Computed values

At the PET-MAD-S 1.6+D3(BJ) (machine-learned potential) level, Al4InP4As in R3m shows a unit-cell volume (hexagonal axes) of 650.4 Å³ and a number of formula units Z of 3.